Computed values

We ran r2SCAN + spin-orbit coupling on LiMnInF6 (P4_2nm, No. 102) and found that its spin magnetization μ₀M is 0.52 T.
We ran r2SCAN + spin-orbit coupling on TaNiIrGa (I-4m2, No. 119) and found that its spin magnetization μ₀M is 0.21 T.